DFT results

- Sr4SbBr5 (space group Immm), 121Sb Mössbauer spectrum: r²SCAN+rVV10 isomer shift against InSb (Sb) 1.67 mm/s, quadrupole coupling (Sb) -3.11 mm/s, field gradient Vzz (Sb) 7.09 ×10²¹ V/m², field gradient's asymmetry (Sb) 0.43
- MgMoO (space group Cm), without spin polarization: r2SCAN volume 11.6 Å³/atom